Within r2SCAN, monoclinic Ba₃SrMg₄F₁₆ (Cm) is found to have a hole mass along the b-axis of 3.4 m_e and a hole effective mass at 13° from the c* axis of 29 m_e. Substitutional N on the O site (NO) in orthorhombic BaCl₂·H₂O (Pnma) (at the defect's most favorable μ limit) was studied in r²SCAN with HSE06 band edges, where its defect formation energy at mid-gap equals 3.22 eV. Within r2SCAN, the (100) surface of Ag2ZnSiO4 (I-4) (ending in O over O and Ag2ZnSi, from the bulk band edges) is found to have a surface IP of 6.67 eV. Mg4Pt2AlSi (P-6m2) was studied in r2SCAN, where its spectral position of the reflectivity minimum equals 480 nm and its reflectivity at the dip equals 43 %. rhombohedral Y₈ZnAs₃Te₄ (R3̄m) was studied in r²SCAN+rVV10, where its density of states within about 0.4 eV of the Fermi energy equals 0.383 states/eV per atom. tetragonal CaPd₁₄Bi (P4/mmm) was studied in r2SCAN, where its EFG tensor eigenvalue Vzz for Ca equals -0.62 ×10²¹ V/m², its Ca-site field-gradient asymmetry parameter equals 0.00, its magnitude of e²qQ/h at the Ca site equals 0.610 MHz, its frequency of the uppermost Ca NQR line equals 0.131 MHz, its EFG tensor eigenvalue Vzz for Bi equals -0.94 ×10²¹ V/m² and its Bi-site field-gradient asymmetry parameter equals 0.00. Within r2SCAN, La2Ag4Al5 (Immm) is found to have a CIE L* of 80, an a* of 0.00, a b* (CIELAB color) of -1 and a metric chroma C*ab of 1. orthorhombic DyPtGa (Pnma) was studied in r2SCAN, where its ωp equals 4.2 eV, its ⟨v_F²⟩^(1/2) equals 0.51 ×10⁶ m/s, its total DOS at the Fermi level (both spins) equals 0.50 per eV per atom, its λep equals 0.53, its electron–phonon transport coupling constant λtr equals 0.53 and its median phonon energy weighted by α_tr²F(ω)/ω equals 9.8 meV.